Simulation summary

C12H11CdCl2N5O3 [No. 2] by r2SCAN+rVV10 -> occupation n_2p per N atom 3.0, centroid of the occupied N 2p PDOS (E_VBM = 0) -5.51 eV, occupation n_1s per H atom 0.7, centroid of the occupied H 1s PDOS (E_VBM = 0) -6.12 eV, occupation n_3p per Cl atom 5.7, centroid of the occupied Cl 3p PDOS (E_VBM = 0) -1.82 eV
Cu2SiSe3 [No. 9] by DFT-HSE06 -> calculated Eg^dir 1.45 eV
Al6GaYN8 [No. 111], Cu_i×, 32-atom host supercell by r2SCAN+D3(BJ)-ATM (remark: doubtful) -> net μ_spin per cell 0.259 μB, maximum local spin moment 0.008 μB
RhNi2Sc4 [No. 166] by DFT-r2SCAN (remark: metallic, and in good metals electrons carry most of the heat) -> ratio of bulk to shear moduli (K/G) 2.16, vl 5.42 km s⁻¹, vt 2.90 km s⁻¹, average sound velocity 3.24 km s⁻¹, Debye temperature (ΘD) 369 K, minimum phonon thermal conductivity 0.92 W m⁻¹ K⁻¹